Within r²SCAN, Y8NiGa2 in C2/m is found to have a maximum sphere-projected spin moment of 0.36 μ_B.
Within HSE06, LuCuAl in P6_3/mmc is found to have an average volume per atom of 18.9 Å^3/atom.
Ti10AuSb5 in I422 was studied in r²SCAN, where its absorption cross section per particle volume (C_abs/V) for a small sphere immersed in water, 400 to 700 nm equals 16 μm²/μm³ and its absorption cross section per particle volume (C_abs/V) for a small sphere immersed in water, 700 to 1350 nm equals 5.9 μm²/μm³.
ordered LaAs0.8P0.2 in Immm was studied in r2SCAN+rVV10, where its second-order elastic constant C44 equals 33.3 GPa, its second-order elastic constant C55 equals 71.5 GPa and its second-order elastic constant C66 equals 33.4 GPa.
The N_{O} defect in Sr3Sc2O6 in I4/mmm (4e site (0, 0, 0.3)) was studied in r2SCAN with HSE06 band edges (remark: further charges may be stable), where its photoluminescence linewidth at 300 K for recombination of a conduction-band electron with the defect in charge state 0 equals 0.64 eV.
Fm-3m PbTe(100) on R-3m CdCl2(0001) was studied in r2SCAN+rVV10 with HSE06 band edges, where its valence band offset of PbTe with respect to CdCl2 equals 4.16 eV.
Ba3Ir2Zn in P2_1/c was studied in r²SCAN, where its ρ × λ (worst axis) equals 130 ×10⁻¹⁶ Ω m².
C6H10N2O2 in P-1 was studied in r2SCAN+rVV10, where its average C Bader charge equals 0.63 e, its average H Bader charge equals 0.14 e, its average O Bader charge equals -1.27 e and its average N Bader charge equals -1.32 e.
Fe2TcBr8 in C2/m was studied in r2SCAN+U+rVV10, where its formation energy equals -0.62 eV/atom.
CaFeP2O7 in P21/c was studied in r2SCAN+U, where its E_hull equals 20 meV per atom and its D_calc equals 3.43 g cm⁻³.
Within r2SCAN+rVV10, a (10-10)-oriented surface of Y6FeSb2 in P-62m (Y-terminated, with Sb and Y beneath) is found to have an E_vac − EF of 3.13 eV.
BaNi2In2 in P4/nmm was studied in r²SCAN, where its average Ba Bader charge equals 1.21 e, its average Ni Bader charge equals -0.57 e and its average In Bader charge equals -0.04 e.
Cu11O2(AsO4)6 in P-1 was studied in r2SCAN+U (remark: the magnetic order is undecided), where its magnetic moment equals 0.12 Bohr magnetons per atom.
Within HSE06, GaSn4 in C2/m is found to have a computed band gap of 0.00 eV.
Within r²SCAN, NiIr5 in Amm2 is found to have an average volume per atom of 13.8 Å^3/atom.
Mo2Fe3Ge in R-3m was studied in r²SCAN, where its formation energy equals -0.04 eV/atom.
YNi4In in Cmmm was studied in r²SCAN, where its absorption cross section per particle volume (C_abs/V) for a small sphere immersed in water, 400 to 700 nm equals 22 μm²/μm³ and its absorption cross section per particle volume (C_abs/V) for a small sphere immersed in water, 700 to 1350 nm equals 4.5 μm²/μm³.
Within r2SCAN+D3(BJ)+SOC, a (001)-oriented surface of VPd in P4/nmm (slab thickness = 11.9 Å) is found to have a surface energy per unit area of 2.27 J/m2.
Rb2RhS2 in Immm was studied in r2SCAN+rVV10, where its electron effective mass mn* (density of states) equals 2.7 mₑ, its conduction band effective density of states Nc at 300 K equals 1.1e+20 cm⁻³, its E(next same-spin CB) − E(lowest CB) equals 0.11 eV, its hole effective mass mp* equals 2.3 mₑ, its density-of-states mass md* for holes equals 7.5 mₑ and its effective density of states in the valence band at 300 K equals 5.2e+20 cm⁻³.
La4Y3ScTe8 in R-3m was studied in r2SCAN+rVV10, where its ωp equals 4.56 eV, its RMS Fermi velocity equals 6.17 ×10⁵ m/s, its resistivity–mean free path product (ρλ) equals 15.6 ×10⁻¹⁶ Ω m², its minimum plasma frequency equals 4.48 eV, its ωp,max equals 4.70 eV and its ρλ along the most favorable axis equals 14.6 ×10⁻¹⁶ Ω m².
SrVO(PO4) in C2/c was studied in r2SCAN+U and HSE06, where its low-frequency dielectric constant equals 14.0.
Within r2SCAN+rVV10, Sc2Cr3O12 (scandium chromate) in Fmm2 is found to have a formation energy of -2.39 eV/atom.
TiSiO4 (titanium orthosilicate) in Cmmm was studied in BLYP, where its formation energy equals -2.89 eV/atom.
Within HSE06, ZrNbC2 in P-3m1 is found to have a density of states N(E) averaged over approximately EF ± 0.4 eV of 0.211 states/eV per atom, a G_VRH of 214.8 GPa, a Hill-averaged Young's modulus of 513.9 GPa, a c11 of 560.9 GPa, a c12 of 128.8 GPa and a c13 of 154.9 GPa. Measurements on Zr0.5Nb0.5C (alloy, Fm-3m) find a Young's modulus of 451 GPa (before irradiation).